Computed values

Crystal, Symmetry, Method, Superconducting Tc for a Coulomb pseudopotential of 0.10 [K], Superconducting Tc for a Coulomb pseudopotential of 0.16 [K]
BaPdGe3, I4mm, r2SCAN, 1.4, 0.35
Nb3Te2, I4/mmm, PBEsol + spin-orbit coupling, 0.96, 0.17
Zr2Pd2CuAgIn2, P-4m2, r2SCAN, 0.20, 0.00
Mg4Ir2GeSi, P-6m2, PBEsol + spin-orbit coupling, 0.00, 0.00
W2CoB2, Immm, r2SCAN, 0.40, 0.00
Ti2AlC, R-3m, r2SCAN, 0.00, 0.00